Computed values

Compound	Symmetry	Theory	Result
fluorite-type AuIn2	-	HISS+SOC	unit-cell volume 276.9 Å³; number of atoms in the cell 12
strontium manganese oxide Sr2MnO4	#139	PBE	unit-cell volume (14 atoms) 185.5 Å³
SnO2	C2/c	LDA	unit-cell volume 374.1 Å³; number of atoms in the cell 24
yttrium platinum borocarbide	#139	PBEsol	unit-cell volume 151.7 Å³; number of atoms in the cell 12
β-bismuth monoiodide	-	rev-vdW-DF2	unit-cell volume 649.0 Å³; number of atoms in the cell 16; volume per atom 40.56 Å³
cadmium zinc selenide Cd2ZnSe3	#9	PET-OMat-S+D3(BJ) (machine-learned potential)	unit-cell volume (Z = 4) 636.1 Å³
EuOs4Sb12	Im-3	PBE0	unit-cell volume (34 atoms) 807.2 Å³
barium zinc tin germanide Ba2Zn4SnGe3	#115	r2SCAN	unit-cell volume 225.2 Å³; number of formula units Z 1
LiNbO3-type O3PbZn	-	PBEsol	unit-cell volume (hexagonal axes) 366.5 Å³; number of atoms in the cell 30
TaGe	Immm	PBEsol	unit-cell volume (8 atoms) 136.9 Å³
hafnium mononitride	#216	PBE	unit-cell volume (8 atoms) 117.1 Å³
C3Si2Ti	#44	HSE06	unit-cell volume (12 atoms) 134.2 Å³
LiZn2GaAl	I-4m2	r²SCAN+SOC	unit-cell volume (10 atoms) 173.4 Å³
wurtzite gallium(III) nitride	-	WC	unit-cell volume (4 atoms) 47.30 Å³
Nb-Fe compound NbFe3	#221	PBEsol	unit-cell volume (Z = 1) 47.54 Å³
cesium lithium chromium fluoride Cs2LiCrF6	#164	MS-B86bl	unit-cell volume (Z = 1) 190.3 Å³; volume per atom 19.03 Å³
Ti-Ir compound TiIr	#63	OFR2	unit-cell volume (16 atoms) 235.3 Å³
Ti5Mo4Al	P4/mmm	HSE06	unit-cell volume (10 atoms) 157.8 Å³
BaFFeO2	#123	r2SCAN	unit-cell volume (5 atoms) 65.95 Å³; volume per atom 13.19 Å³
As3Ga4P	#42	PBE	unit-cell volume 744.4 Å³; number of formula units Z 4
uranium hafnium tantalum carbide UHfTa2C4	#160	r2SCAN	unit-cell volume (hexagonal axes) 295.7 Å³; number of atoms in the cell 24
magnesium oxide Mg26O25	#148	r2SCAN	unit-cell volume (hexagonal axes, Z = 3) 1457 Å³; volume per atom 9.520 Å³
GaInPSb	#160	PBE	unit-cell volume (hexagonal axes) 337.7 Å³; number of formula units Z 3
HfTaO4	P-4m2	PBE	unit-cell volume (6 atoms) 65.97 Å³; volume per atom 10.99 Å³